DFT results

Calculations on tetragonal KH4F5 (No. 88) with r²SCAN yield an average phonon frequency of the K atoms of 126 1/cm, an average phonon frequency of the H atoms of 1579 1/cm and an average phonon frequency of the F atoms of 222 1/cm.
Calculations on monoclinic K3BaCu7S6 (No. 12) with r²SCAN yield an average phonon frequency of the K atoms of 122 1/cm, an average phonon frequency of the Ba atoms of 79 1/cm, an average phonon frequency of the Cu atoms of 130 1/cm and an average phonon frequency of the S atoms of 231 1/cm.
Calculations on orthorhombic Hg2CdTe2S (No. 36) with r²SCAN+rVV10 yield a mean phonon frequency of 111 1/cm, a Debye temperature θ_D from the average phonon frequency of 213 K, a largest frequency gap in the phonon band structure of 85 1/cm, a ZPVE of 20.6 meV/atom and a c_v at 298 K of 0.181 J/g·K.
Calculations on Sr3Fe3NbSi2O14 (P321) with r²SCAN+U yield an average phonon frequency of the Sr atoms of 128 1/cm, an average phonon frequency of the Fe atoms of 266 1/cm, an average phonon frequency of the Nb atoms of 235 1/cm, an average phonon frequency of the Si atoms of 576 1/cm and an average phonon frequency of the O atoms of 447 1/cm.
Calculations on orthorhombic Na2SrMgBi2 (No. 26) with r²SCAN+rVV10 yield an average phonon frequency of the Na atoms of 129 1/cm, an average phonon frequency of the Sr atoms of 104 1/cm, an average phonon frequency of the Mg atoms of 195 1/cm and an average phonon frequency of the Bi atoms of 67 1/cm.
With r²SCAN, we obtain for orthorhombic Sr2LaCu2GaO7 (No. 46) an average phonon frequency of the Sr atoms of 134 1/cm, an average phonon frequency of the La atoms of 141 1/cm, an average phonon frequency of the Cu atoms of 214 1/cm, an average phonon frequency of the Ga atoms of 247 1/cm and an average phonon frequency of the O atoms of 375 1/cm.
With r²SCAN+U, we obtain for orthorhombic KVOF3 (No. 62) an average phonon frequency of the K atoms of 125 1/cm, an average phonon frequency of the V atoms of 351 1/cm, an average phonon frequency of the O atoms of 411 1/cm and an average phonon frequency of the F atoms of 297 1/cm.
With r²SCAN, we obtain for orthorhombic MgCrO4 (No. 63) an average phonon frequency of the Mg atoms of 295 1/cm, an average phonon frequency of the Cr atoms of 456 1/cm and an average phonon frequency of the O atoms of 463 1/cm.
Calculations on AlNbO4 (I41md) with r²SCAN yield an average phonon frequency of the Al atoms of 375 1/cm, an average phonon frequency of the Nb atoms of 237 1/cm and an average phonon frequency of the O atoms of 472 1/cm.
With r²SCAN, we obtain for rhombohedral Li6UO6 (No. 166) an average phonon frequency of the Li atoms of 432 1/cm, an average phonon frequency of the U atoms of 165 1/cm and an average phonon frequency of the O atoms of 400 1/cm.
With r²SCAN, we obtain for rhombohedral MnSc2HfS6 (No. 146) an average phonon frequency of the Mn atoms of 131 1/cm, an average phonon frequency of the Sc atoms of 205 1/cm, an average phonon frequency of the Hf atoms of 109 1/cm and an average phonon frequency of the S atoms of 236 1/cm.
Calculations on cubic La4Pb3 (No. 220) with r²SCAN yield a mean phonon frequency of 81 1/cm, a Debye temperature θ_D from the average phonon frequency of 155 K, a largest frequency gap in the phonon band structure of 8 1/cm, a ZPVE of 15.0 meV/atom and a c_v at 298 K of 0.146 J/g·K.
With r²SCAN, we obtain for BaHo2CuO5 (Pnma) an average phonon frequency of the Ba atoms of 102 1/cm, an average phonon frequency of the Ho atoms of 146 1/cm, an average phonon frequency of the Cu atoms of 219 1/cm and an average phonon frequency of the O atoms of 384 1/cm.
Calculations on tetragonal LuBi2O4Cl (No. 123) with r²SCAN yield an average phonon frequency of the Lu atoms of 120 1/cm, an average phonon frequency of the Bi atoms of 117 1/cm, an average phonon frequency of the O atoms of 402 1/cm and an average phonon frequency of the Cl atoms of 120 1/cm.
With r²SCAN, we obtain for rhombohedral Ag2Cr3SbS8 (No. 166) an average phonon frequency of the Ag atoms of 89 1/cm, an average phonon frequency of the Cr atoms of 229 1/cm, an average phonon frequency of the Sb atoms of 144 1/cm and an average phonon frequency of the S atoms of 264 1/cm.
With r²SCAN, we obtain for Co5Ga3 (Cmmm) an average phonon frequency of the Co atoms of 199 1/cm and an average phonon frequency of the Ga atoms of 190 1/cm.
With r²SCAN, we obtain for monoclinic KEuPdO3 (No. 12) a mean phonon frequency of 258 1/cm, a Debye temperature θ_D from the average phonon frequency of 494 K, a largest frequency gap in the phonon band structure of 124 1/cm, a ZPVE of 47.9 meV/atom and a c_v at 298 K of 0.371 J/g·K.
With r²SCAN, we obtain for chalcopyrite CuInSe2 an average phonon frequency of the Cu atoms of 113 1/cm, an average phonon frequency of the In atoms of 121 1/cm and an average phonon frequency of the Se atoms of 154 1/cm.
Calculations on triclinic ZnCr2F12 (No. 2) with r²SCAN+U+rVV10 yield an average phonon frequency of the Zn atoms of 179 1/cm, an average phonon frequency of the Cr atoms of 395 1/cm and an average phonon frequency of the F atoms of 325 1/cm.
Calculations on trigonal Ba3MgIr2O9 (No. 164) with r²SCAN yield an average phonon frequency of the Ba atoms of 112 1/cm, an average phonon frequency of the Mg atoms of 281 1/cm, an average phonon frequency of the Ir atoms of 195 1/cm and an average phonon frequency of the O atoms of 391 1/cm.
With r²SCAN, we obtain for beta-K2SO4-type Tl2SeO4 an average phonon frequency of the Tl atoms of 43 1/cm, an average phonon frequency of the Se atoms of 315 1/cm and an average phonon frequency of the O atoms of 385 1/cm.
Calculations on Ca3TeO6 (P21/c) with r²SCAN yield an average phonon frequency of the Ca atoms of 224 1/cm, an average phonon frequency of the Te atoms of 263 1/cm and an average phonon frequency of the O atoms of 426 1/cm.
With r²SCAN+rVV10, we obtain for vacancy-ordered double perovskite Cs2PtCl6 (No. 225) an average phonon frequency of the Cs atoms of 62 1/cm, an average phonon frequency of the Pt atoms of 150 1/cm and an average phonon frequency of the Cl atoms of 189 1/cm.
Calculations on monoclinic CsOH·3H2O (No. 14) with r²SCAN+rVV10 yield an average phonon frequency of the Cs atoms of 50 1/cm, an average phonon frequency of the O atoms of 348 1/cm and an average phonon frequency of the H atoms of 1674 1/cm.
With r²SCAN, we obtain for PbBiVO5 (P-1) an average phonon frequency of the Pb atoms of 67 1/cm, an average phonon frequency of the Bi atoms of 104 1/cm, an average phonon frequency of the V atoms of 412 1/cm and an average phonon frequency of the O atoms of 381 1/cm.
With r²SCAN+rVV10, we obtain for rhombohedral HgCdTeSe (No. 160) an average phonon frequency of the Hg atoms of 61 1/cm, an average phonon frequency of the Cd atoms of 92 1/cm, an average phonon frequency of the Te atoms of 112 1/cm and an average phonon frequency of the Se atoms of 138 1/cm.
Calculations on BiAlIrO6 (P-31c) with r²SCAN yield a mean phonon frequency of 373 1/cm, a Debye temperature θ_D from the average phonon frequency of 715 K, a largest frequency gap in the phonon band structure of 30 1/cm, a ZPVE of 69.3 meV/atom and a c_v at 298 K of 0.319 J/g·K.
With r²SCAN+rVV10, we obtain for cubic Mg3CdSe4 (No. 215) an average phonon frequency of the Mg atoms of 250 1/cm, an average phonon frequency of the Cd atoms of 101 1/cm and an average phonon frequency of the Se atoms of 139 1/cm.
With r²SCAN, we obtain for orthorhombic TlPO4 (No. 63) an average phonon frequency of the Tl atoms of 106 1/cm, an average phonon frequency of the P atoms of 623 1/cm and an average phonon frequency of the O atoms of 486 1/cm.
With r²SCAN+U, we obtain for monoclinic Ba3Mn2V4O14F2 (No. 12) an average phonon frequency of the Ba atoms of 96 1/cm, an average phonon frequency of the Mn atoms of 184 1/cm, an average phonon frequency of the V atoms of 414 1/cm, an average phonon frequency of the O atoms of 422 1/cm and an average phonon frequency of the F atoms of 250 1/cm.
Calculations on half-Heusler VCoGe with r²SCAN yield an average phonon frequency of the V atoms of 257 1/cm, an average phonon frequency of the Co atoms of 256 1/cm and an average phonon frequency of the Ge atoms of 209 1/cm.
Calculations on tetragonal SrCaS2 (No. 129) with r²SCAN+rVV10 yield an average phonon frequency of the Sr atoms of 132 1/cm, an average phonon frequency of the Ca atoms of 172 1/cm and an average phonon frequency of the S atoms of 209 1/cm.